Calculated properties

compound & case & theory & transverse in-plane strain ε_trans [%] \\
\hline
BiSb3SeTe5 & sheet, +1% uniaxial strain in its plane, at right angles to a shortest lattice vector & r2SCAN & -0.229 \\